Simulation summary

rock-salt SeY | LDA | volume of the unit cell (8 atoms): 179.7 Å³
YbCu4Ga8 (I4/mmm) | r²SCAN | volume of the unit cell (Z = 2): 393.9 Å³ | volume per atom: 15.15 Å³
Bi4MgO8 (#2) | MACE-MPA-0 (machine-learned potential) | volume of the unit cell: 206.3 Å³ | number of atoms in the cell: 13
CdSeSnTe (#5) | PET-OMAD-S (machine-learned potential) | volume of the unit cell (16 atoms): 425.6 Å³
Cu3NaSSe (#156) | PET-OMAD-S (machine-learned potential) | volume of the unit cell: 126.0 Å³ | number of formula units Z: 1
wurtzite GaAs (P63mc) | Tersoff (force field) | volume of the unit cell (4 atoms): 90.31 Å³ | volume per atom: 22.58 Å³
Hg2Zn4Se3Te3 (P3m1) | PET-OMAD-S (machine-learned potential) | volume of the unit cell (12 atoms): 326.4 Å³
NASICON-type O12P3RbSn2 | r²SCAN | volume of the unit cell (hexagonal axes): 1450 Å³ | number of formula units Z: 6
HgS4TeZn4 (#160) | r2SCAN+rVV10 | volume of the unit cell (hexagonal axes): 666.0 Å³ | number of formula units Z: 3
BLiO2 (#14) | GGA-PBEsol | volume of the unit cell (16 atoms): 148.1 Å³ | volume per atom: 9.254 Å³
La6SnPb2 (Amm2) | HSE | volume of the unit cell: 615.6 Å³ | number of formula units Z: 2 | volume per atom: 34.20 Å³
ZrSSe (P3m1) | LDA | volume of the unit cell (3 atoms): 66.87 Å³
MgNbO6Ta (#113) | GGA-PBEsol | volume of the unit cell (Z = 2): 204.7 Å³
AsLaP2 (#12) | GGA-PBEsol | volume of the unit cell: 329.5 Å³ | number of formula units Z: 4 | volume per atom: 20.60 Å³
H3I3S3TiZr2 (#8) | MACE-MPA-0+D3(BJ) (machine-learned potential) | volume of the unit cell: 458.6 Å³ | number of formula units Z: 2
Al4IrNiRu2 (#25) | PET-OMat-S (machine-learned potential) | volume of the unit cell: 105.9 Å³ | number of formula units Z: 1